Formula & Symmetry & Functional & Result & experimental value \\
\hline
La3Co4Zn2 & C2/m, #12 & r²SCAN & modulus of elasticity in shear 17.1 GPa; modulus of elasticity 47.4 GPa; Poisson's ratio 0.39; ρ_calc 7.26 g/cm3; inverse volume compressibility 68.1 GPa; AU 2.5 & - \\
LaYRh4Si4 & P4/mmm & r²SCAN & modulus of elasticity in shear 87.4 GPa; modulus of elasticity 218 GPa; Poisson's ratio 0.24; ρ_calc 7.37 g/cm3; inverse volume compressibility 139 GPa; AU 0.46 & - \\
LaMgZn2In & I-4m2 & r²SCAN & modulus of elasticity in shear 42.0 GPa; modulus of elasticity 103 GPa; Poisson's ratio 0.23; ρ_calc 6.04 g/cm3; inverse volume compressibility 63.0 GPa; AU 0.20 & - \\
RbAuS3 & C2/c, #15 & r2SCAN+rVV10 & modulus of elasticity in shear 6 GPa; modulus of elasticity 17 GPa & - \\
Rb3AlO3 & C2/m, #12 & r²SCAN & modulus of elasticity in shear 13.7 GPa; modulus of elasticity 37.1 GPa; Poisson's ratio 0.35; ρ_calc 4.04 g/cm3; inverse volume compressibility 40.8 GPa; AU 4.6 & - \\
La3Pt4Al7 & C2/m, #12 & r²SCAN & modulus of elasticity in shear 41.1 GPa; modulus of elasticity 109 GPa; Poisson's ratio 0.33; ρ_calc 8.36 g/cm3; inverse volume compressibility 105 GPa; AU 0.29 & - \\
La5Se6 & C2/m, #12 & r2SCAN+rVV10 & modulus of elasticity in shear 30.2 GPa; modulus of elasticity 77.1 GPa; Poisson's ratio 0.28; ρ_calc 5.81 g/cm3; inverse volume compressibility 57.6 GPa; AU 2.1 & - \\
CuCd2InS4 & I-4, #82 & r2SCAN+rVV10 & modulus of elasticity in shear 21 GPa; modulus of elasticity 56 GPa & - \\
LaF3 & P63/m, #176 & r²SCAN & modulus of elasticity in shear 22 GPa; modulus of elasticity 59 GPa & LaF3 (P-3c1): shear modulus 46 GPa, Young's modulus 120 GPa \\
Zr3PdAu2Al3 & P-62m & r²SCAN & modulus of elasticity in shear 72.5 GPa; modulus of elasticity 187 GPa; Poisson's ratio 0.29; ρ_calc 8.66 g/cm3; inverse volume compressibility 147 GPa; AU 0.31 & - \\
SrYScTe4 & P2/m & r2SCAN+rVV10 & modulus of elasticity in shear 23 GPa; modulus of elasticity 58 GPa & - \\
ZnO & Pbca, #61 & r²SCAN & modulus of elasticity in shear 34.9 GPa; modulus of elasticity 96.4 GPa; Poisson's ratio 0.38; ρ_calc 5.47 g/cm3; inverse volume compressibility 131 GPa; AU 0.25 & ZnO (P63mc): Young's modulus 123.5 GPa (ceramic, pore-free), Poisson's ratio 0.34; ZnO (hexagonal, P63mc): bulk modulus 143 GPa (293 K, polycrystal average from single-crystal data); ZnO (wurtzite, P63mc): density 5.7 g/cm³ (300 K); ZnO (zincite, P63mc): shear modulus 46.8 GPa (298 K, isotropic average) \\
MgNiAl9 & P63/mmc, #194 & r²SCAN & modulus of elasticity in shear 35.6 GPa; modulus of elasticity 93.0 GPa; Poisson's ratio 0.31; ρ_calc 2.87 g/cm3; inverse volume compressibility 79.8 GPa; AU 0.51 & - \\
La9In4 & I4/m, #87 & r²SCAN & modulus of elasticity in shear 13.9 GPa; modulus of elasticity 37.1 GPa; Poisson's ratio 0.33; ρ_calc 6.42 g/cm3; inverse volume compressibility 36.1 GPa; AU 1.9 & - \\
ScHf2Ni4Ge4 & Immm & r²SCAN & modulus of elasticity in shear 94.0 GPa; modulus of elasticity 236 GPa; Poisson's ratio 0.26; ρ_calc 9.47 g/cm3; inverse volume compressibility 160 GPa; AU 0.06 & - \\
Hf3InC2 MAX phase & - & r²SCAN & modulus of elasticity in shear 119 GPa; modulus of elasticity 286 GPa; Poisson's ratio 0.20; ρ_calc 11.7 g/cm3; inverse volume compressibility 159 GPa; AU 0.09 & - \\